First-principles data

Calculations on ThCr2Si2-type BaPd2As2 [I4/mmm] with MS2 yield a volume of the unit cell of 208.1 Å³ and a number of atoms in the cell of 10.

Calculations on NaLi2Cu3Ir2O12 [Pn-3] with r2SCAN+U yield a volume of the unit cell (Z = 2) of 396.0 Å³.